{"compound": "rhombohedral Sb4SSe3Te2", "space_group": "#160", "method": "rev-vdW-DF2", "remark": "doubtful: the gap is so narrow that the bands may be inverted", "CBM effective mass [m_0]": 0.47}
{"compound": "monoclinic C10H10Cl2N2O2", "space_group": "#4", "method": "r²SCAN+rVV10", "CBM effective mass [m_0]": 9.60}
{"compound": "C6H16I2N2Pd", "space_group": "C2/c", "system": "at 3 GPa", "method": "HSE06", "CBM effective mass [m_0]": 1.02}
{"compound": "monoclinic CdHgMg4S2Te3Se", "space_group": "#8", "system": "superlattice with 2/2 periodicity", "method": "optB88-vdW", "CBM effective mass [m_0]": 0.12}
{"compound": "triclinic AuInTe2", "space_group": "#2", "method": "r²SCAN+rVV10", "CBM effective mass [m_0]": 0.22}
{"compound": "cubic B4As3P", "space_group": "#215", "method": "PBEsol", "CBM effective mass [m_0]": 0.30}
{"compound": "rhombohedral KAg2YF6", "space_group": "#146", "method": "r2SCAN", "CBM effective mass [m_0]": 0.59}
{"compound": "cubic Rb3NbSe4", "space_group": "#217", "method": "r²SCAN+rVV10", "CBM effective mass [m_0]": 1.10}
{"compound": "trigonal AlSnTe3", "space_group": "#162", "method": "rev-vdW-DF2", "CBM effective mass [m_0]": 0.08}
{"compound": "tetragonal Pb4MgTeSe4", "space_group": "#87", "method": "TM", "CBM effective mass [m_0]": 0.19}
{"compound": "trigonal RbTlPaBr6", "space_group": "#163", "method": "r²SCAN+rVV10", "CBM effective mass [m_0]": 15.00}
{"compound": "monoclinic BaHfAsPO8", "space_group": "#8", "system": "(100) in-plane biaxial strain of +2.4%, no out-of-plane cell relaxation", "method": "r2SCAN", "CBM effective mass [m_0]": 0.71}
{"compound": "trigonal La3Zn3Ge2SbO14", "space_group": "#150", "method": "r2SCAN", "CBM effective mass [m_0]": 0.48}